Computed values

Crystal, Symmetry, Theory, Calculated band gap E_g [eV]
tetragonal CuCdCr4O8, I-4m2, HSE06, 2.21